DFT results

Formula & Symmetry & Case & Functional & Remark & Result & experimental value \\
\hline
Co3AgCu4 & Pmm2, No. 25 & at the lattice parameters of Pt3AgCu4 & PBEsol+DMFT & - & electronic specific heat coefficient 161.60 mJ/(mol K²) & - \\
α-MnAs & P63/mmc & - & r²SCAN & - & E_above_hull 0.0 meV per atom; E_coh 3.50 eV per atom; DOS at E_F 0.40 per eV per atom; γ_band 1.88 mJ/(mol K²); mass density 6.21 g cm⁻³ & density 6.17 g/cm³ (powder, 293 K) \\
ilmenite magnesium metatitanate (MgTiO3) & - & element: Ti & PBEsol, harmonic & - & PBEsol first phonon gap edge ratio (upper/lower, 1 if gapless) 1; PBEsol zero-point energy 73.1 meV per atom; vibrational entropy at 298 K (PBEsol) 76.5 J/(mol K); Ti-projected mean phonon frequency from PBEsol 325 1/cm; average force constant of the Ti atoms from DFT-PBEsol 387 N/m; single-axis r.m.s. vibration amplitude of titanium at 0 K calculated with the PBEsol functional 0.0383 angstrom & standard entropy 74.56 J/(mol K) (298.15 K, low-temperature calorimetry) \\
indium(III) arsenate (InAsO4) & I41/amd, No. 141 & - & PBEsol & - & C_p(300 K) 112.92 J/(mol K); 298.15 K entropy 123.24 J/(mol K); long-wavelength refractive index n_∞ averaged over polarisation directions 2.036 & InAsO4 (phase not stated): heat capacity 119.32 J/(mol K) (298 K) \\
Ba2SrO3 & P-3m1, No. 164 & - & r²SCAN & - & constant-volume heat capacity (Cv, 50 K) 43.8 J/(mol K); constant-volume heat capacity (Cv, 100 K) 91.8 J/(mol K); constant-volume heat capacity (Cv, 200 K) 127.8 J/(mol K); constant-volume heat capacity (Cv, 298 K) 138.6 J/(mol K); constant-volume heat capacity (Cv, 600 K) 147.0 J/(mol K); constant-volume heat capacity (Cv, 1000 K) 148.8 J/(mol K) & - \\
Ni3InTe2 & I4/mmm, No. 139 & - & r²SCAN & - & E_above_hull 91 meV per atom; E_coh 3.62 eV per atom; DOS at E_F 0.46 per eV per atom; γ_band 6.54 mJ/(mol K²); mass density 7.75 g cm⁻³; spin-orbit-corrected formation energy per atom -0.129 eV per atom & - \\
Sr3Zn2 & Immm, No. 71 & - & r²SCAN & - & E_above_hull 48 meV per atom; E_coh 1.78 eV per atom; DOS at E_F 0.93 per eV per atom; γ_band 10.95 mJ/(mol K²); mass density 3.55 g cm⁻³ & - \\
Ca3MoO6 & R-3, No. 148 & - & first-order quasi-harmonic phonons in HSE06 (with r2SCAN's k-mesh correction) & - & α_L (directional avg., 300 K, HSE06) 9.0 ppm/°C; HSE06 mean CLTE, 300 K to 1000 K 10.4 ppm/°C; HSE06 Grüneisen parameter γ at 300 K 1.29; isochoric temperature derivative of pressure at 300 K from the HSE06 hybrid functional 3.02 MPa/K; K_R (300 K, HSE06) 110.0 GPa; specific heat at constant pressure at 300 K calculated with HSE06 198 J/(mol K) & - \\
C6H6Br3N & P21/m, No. 11 & - & r2SCAN+rVV10 & - & constant-volume heat capacity (Cv, 50 K) 59 J/(mol K); constant-volume heat capacity (Cv, 100 K) 96 J/(mol K); constant-volume heat capacity (Cv, 200 K) 141 J/(mol K); constant-volume heat capacity (Cv, 298 K) 178 J/(mol K); constant-volume heat capacity (Cv, 600 K) 262 J/(mol K); constant-volume heat capacity (Cv, 1000 K) 320 J/(mol K) & - \\
BaMnN3 & Cmcm & (100) surface, 4.2 Å film & PBEsol+DMFT & - & electronic specific heat coefficient 24.325 mJ/(mol K²) & - \\
SrTiPt2Ga & I-4m2, No. 119 & -1.5% equibiaxial strain in (001) & PBEsol+DMFT & - & electronic specific heat coefficient 14.650 mJ/(mol K²) & - \\
LaMn12C6 & R-3m & - & r²SCAN & - & E_above_hull 142 meV per atom; E_coh 4.63 eV per atom; DOS at E_F 0.34 per eV per atom; γ_band 15.4 mJ/(mol K²); mass density 6.98 g cm⁻³ & - \\
Sr2GaGeTe5 & Cmc21, No. 36 & - & r2SCAN+rVV10 & - & E_above_hull 61 meV per atom; E_coh 3.59 eV per atom; DOS at E_F 0.34 per eV per atom; γ_band 7.20 mJ/(mol K²); mass density 5.58 g cm⁻³; spin-orbit-corrected formation energy per atom -0.972 eV per atom & - \\
DyPt2Ge2 & I4/mmm, No. 139 & - & r²SCAN & 4f levels left out & E_above_hull 89 meV per atom; DOS at E_F 0.47 per eV per atom; γ_band 5.60 mJ/(mol K²); mass density 12.58 g cm⁻³; spin-orbit-corrected formation energy per atom -0.836 eV per atom & - \\
CuSnAs2 & I-42d, No. 122 & - & r²SCAN & - & E_above_hull 41 meV per atom; E_coh 3.26 eV per atom; DOS at E_F 0.57 per eV per atom; γ_band 5.40 mJ/(mol K²); mass density 5.79 g cm⁻³; spin-orbit-corrected formation energy per atom -0.036 eV per atom & - \\
Ag2SbAsS4 & Imma, No. 74 & - & r²SCAN & - & E_above_hull 104 meV per atom; E_coh 2.99 eV per atom; DOS at E_F 0.03 per eV per atom; γ_band 0.48 mJ/(mol K²); mass density 5.58 g cm⁻³; spin-orbit-corrected formation energy per atom -0.110 eV per atom & - \\